Al3Ni2 [R-3m, rhombohedral] / EAM (force field) / cell volume (hexagonal axes) 202.7 Å³ / number of atoms in the cell 15
Pd3Au [I4/mmm, tetragonal] / optB88-vdW / cell volume V (Z = 2) 128.5 Å³
CrIr3 [Pm-3m, cubic] / PET-OMat-S (machine-learned potential) / unit cell volume (Z = 1) 55.65 Å³ / volume per atom 13.91 Å³
InGa2Al3P6 [P3m1, trigonal] / PET-OMat-S (machine-learned potential) / cell volume V (12 atoms) 260.9 Å³
Hf5NbC3N3 [P3m1, trigonal] / MACE-MPA-0 (machine-learned potential) / unit cell volume (Z = 1) 141.9 Å³
Ba3PbNd8Pd4O20 [P1, triclinic] / r2SCAN / unit-cell volume 541.8 Å³ / number of atoms in the cell 36 / volume per atom 15.05 Å³
Ti5AlSb2 [I4/mcm, tetragonal] / PET-OMAD-S (machine-learned potential) / cell volume 555.1 Å³ / number of atoms in the cell 32 / volume per atom 17.35 Å³
NbMo6Cr [Cmmm, orthorhombic] / PBEsol / unit cell volume 241.7 Å³ / number of formula units Z 2 / volume per atom 15.11 Å³
CaHfSe3 [Amm2] / r2SCAN / cell volume V (Z = 2) 285.2 Å³
Li2UO4 [Pnma, orthorhombic] / r2SCAN / conventional cell volume (28 atoms) 325.6 Å³
Tl3PuBr8 [C222, orthorhombic] / r2SCAN+rVV10 / volume of the unit cell (Z = 2) 872.9 Å³ / volume per atom 36.37 Å³
LaMg5Ga2 [Immm, orthorhombic] / PET-OMAD-S (machine-learned potential) / volume of the unit cell (16 atoms) 362.6 Å³ / volume per atom 22.66 Å³
Ba3MnN3 [P63/m, hexagonal] / PET-OMat-S (machine-learned potential) / unit cell volume (14 atoms) 332.0 Å³
double perovskite Sr2YTaO6 / PBE / unit cell volume (20 atoms) 287.4 Å³
RhCu2Al4 [Cmmm, orthorhombic] / r2SCAN / conventional cell volume (14 atoms) 199.5 Å³ / volume per atom 14.25 Å³
BaPd2Zn [R-3m, rhombohedral] / HSEsol / volume of the conventional unit cell (hexagonal axes) 273.3 Å³ / number of formula units Z 3 / volume per atom 22.77 Å³
Cs2Sb2STe3 [P1, triclinic] / PBEsol / unit cell volume (8 atoms) 333.3 Å³
Co2Cu7Sn3 [P3m1, trigonal] / SevenNet-0 (machine-learned potential) / volume of the conventional unit cell 168.0 Å³ / number of formula units Z 1
VBiO5 [C2/c, monoclinic] / r2SCAN / unit cell volume (28 atoms) 439.6 Å³
V5Mn4Cu [P4/mmm, tetragonal] / MACE-MPA-0 (machine-learned potential) / unit cell volume (10 atoms) 120.9 Å³
YCu2Zn [Pnma, orthorhombic] / PBEsol / unit cell volume 258.8 Å³ / number of formula units Z 4
AuAs [I4/mmm, tetragonal] / vdW-DF3-opt2 / unit cell volume 160.3 Å³ / number of formula units Z 4
K2Cr2SnO6 [C2/m, monoclinic] / r2SCAN+U / unit cell volume (Z = 2) 300.3 Å³
CrNb4 [C2/m, monoclinic] / PBEsol / cell volume V (Z = 2) 162.6 Å³
Pt2Al [I4/mmm, tetragonal] / HSE06 / unit cell volume (Z = 2) 87.13 Å³ / volume per atom 14.52 Å³
Sn4CdSTe4 [R3m] / SevenNet-0 (machine-learned potential) / unit cell volume (hexagonal axes, Z = 3) 903.0 Å³
AlTa2O6 [P42/mnm, tetragonal] / r2SCAN / volume of the unit cell (Z = 2) 192.6 Å³ / volume per atom 10.70 Å³
SrPbS2O8 [P-3m1, trigonal] / MACE-MPA-0 (machine-learned potential) / unit cell volume 200.3 Å³ / number of atoms in the cell 12 / volume per atom 16.69 Å³
CdHg2Te3 [P3m1, trigonal] / PBEsol / cell volume (6 atoms) 206.3 Å³ / volume per atom 34.39 Å³
Cs3MgInSn3 [Pnma] / r2SCAN / conventional cell volume 1487 Å³ / number of formula units Z 4
Pb2HfZrO6 [Fm-3m] / SCAN / cell volume V (40 atoms) 560.6 Å³ / volume per atom 14.02 Å³
Ag4B4TeSSe6 [P1, triclinic] / PBEsol / unit cell volume 297.7 Å³ / number of formula units Z 1 / volume per atom 18.61 Å³